crystal; space group; functional; result
CsKAuH3; P6_3/mmc; DFT (r2SCAN); "nearest-neighbour Au–H distance 1.73 angstrom; nearest-neighbour K–H distance 2.75 angstrom; nearest-neighbour Cs–H distance 3.32 angstrom"
Ca3Pd3Al; Cmcm; DFT (r2SCAN); "nearest-neighbour Pd–Al distance 2.51 angstrom; minimum Pd–Pd interatomic distance 2.76 angstrom; nearest-neighbour Ca–Pd distance 3.00 angstrom"
TaNi2Rh; P4/mmm; DFT (r2SCAN); "minimum Ni–Ni interatomic distance 2.61 angstrom; nearest-neighbour Ta–Rh distance 2.61 angstrom"
KPb2YI8; P2/m; r²SCAN+rVV10; "nearest-neighbour Y–I distance 3.02 angstrom; nearest-neighbour Pb–I distance 3.14 angstrom; nearest-neighbour K–I distance 3.38 angstrom"
CoNiZn2; Cmmm; DFT (r2SCAN); "nearest-neighbour Co–Zn distance 2.53 angstrom; nearest-neighbour Ni–Zn distance 2.53 angstrom"
ThCuIn; F-43m; DFT (r2SCAN); "nearest-neighbour Cu–In distance 2.88 angstrom; nearest-neighbour Th–Cu distance 2.88 angstrom"
PrCu3Fe4O12; Im-3; r²SCAN+U; "nearest-neighbour Cu–O distance 1.86 angstrom; nearest-neighbour Fe–O distance 2.01 angstrom; nearest-neighbour Pr–O distance 2.62 angstrom"
Na3CeSc2S6; C2/m; DFT (r2SCAN); "nearest-neighbour Sc–S distance 2.62 angstrom; nearest-neighbour Na–S distance 2.79 angstrom; nearest-neighbour Ce–S distance 2.81 angstrom"
La2Au3Sn6; Cmcm; DFT (r2SCAN); "nearest-neighbour Au–Sn distance 2.71 angstrom; nearest-neighbour La–Au distance 3.34 angstrom; nearest-neighbour La–Sn distance 3.35 angstrom"
VP2S6; P1; r²SCAN+rVV10; "nearest-neighbour P–S distance 2.01 angstrom; nearest-neighbour V–S distance 2.34 angstrom"
C18H16O3; P-1; r²SCAN+rVV10; "nearest-neighbour H–O distance 0.98 angstrom; nearest-neighbour C–H distance 1.08 angstrom; nearest-neighbour C–O distance 1.22 angstrom; minimum C–C interatomic distance 1.35 angstrom"
KCe2N3; P6_3/mmc; DFT (r2SCAN); "nearest-neighbour Ce–N distance 2.30 angstrom; nearest-neighbour K–N distance 3.01 angstrom"
CaPd2Zn4; P4_2/mnm; DFT (r2SCAN); "nearest-neighbour Pd–Zn distance 2.57 angstrom; nearest-neighbour Ca–Pd distance 2.90 angstrom"
Ag6In3Al; P21/m; DFT (r2SCAN); "nearest-neighbour Ag–Al distance 2.78 angstrom; minimum Ag–Ag interatomic distance 2.86 angstrom; nearest-neighbour Ag–In distance 2.90 angstrom"
C20H30Se; C2; r²SCAN+rVV10; "nearest-neighbour C–H distance 1.09 angstrom; minimum C–C interatomic distance 1.34 angstrom; nearest-neighbour C–Se distance 1.98 angstrom"
Rb3Ho2YSe6; C2/m; r²SCAN+rVV10; "nearest-neighbour Ho–Se distance 2.86 angstrom; nearest-neighbour Y–Se distance 2.88 angstrom; nearest-neighbour Rb–Se distance 3.39 angstrom"
MoFeP; P-62m; DFT (r2SCAN); "nearest-neighbour Fe–P distance 2.22 angstrom; nearest-neighbour Mo–P distance 2.43 angstrom"
Zr5FeRh2; Pbam; DFT (r2SCAN); "nearest-neighbour Zr–Fe distance 2.31 angstrom; nearest-neighbour Zr–Rh distance 2.69 angstrom"
Y3ScIn4; P4/mmm; DFT (r2SCAN); "nearest-neighbour Sc–In distance 3.09 angstrom; nearest-neighbour Y–In distance 3.25 angstrom"
Ca2PdAuP2; P-6m2; DFT (r2SCAN); "nearest-neighbour Au–P distance 2.40 angstrom; nearest-neighbour Pd–P distance 2.40 angstrom; nearest-neighbour Ca–P distance 3.10 angstrom"
SrSn2S4; Pnma; r²SCAN+rVV10; "nearest-neighbour Sn–S distance 2.38 angstrom; nearest-neighbour Sr–S distance 2.93 angstrom"
Ti2In5; P4/mbm; DFT (r2SCAN); nearest-neighbour Ti–In distance 2.96 angstrom
C20H26MnN4O12S2; P-1; r²SCAN+rVV10; "nearest-neighbour H–O distance 0.97 angstrom; nearest-neighbour N–H distance 1.06 angstrom; nearest-neighbour H–C distance 1.08 angstrom; nearest-neighbour N–C distance 1.34 angstrom; minimum C–C interatomic distance 1.38 angstrom; nearest-neighbour O–S distance 1.48 angstrom"
EuMnO3; Pnma; r²SCAN+U; "nearest-neighbour Mn–O distance 1.96 angstrom; nearest-neighbour Eu–O distance 2.38 angstrom"